{"formula": "Tl₃BSe₃", "sg": "#11", "case": "F substituting for Se (F_{Se}), Wyckoff position 4f (0.25, 0.58, 0.17), growth conditions most favorable for the defect", "xc": "r2SCAN+rVV10 with HSE06 band edges", "formation energy (charge +1, Fermi level at VBM) [eV]": 0.25, "formation energy (charge 0, Fermi level at VBM) [eV]": 1.48}
{"formula": "kiddcreekite Cu₆SnWS₈", "case": "Sn-on-Cu antisite defect (Sn_{Cu}), at the chemical potential limit most favorable to the defect", "xc": "r2SCAN with HSE06 band edges", "remark": "further charges may be stable", "formation energy (charge +1, Fermi level at VBM) [eV]": 0.68, "formation energy (charge 0, Fermi level at VBM) [eV]": 2.24}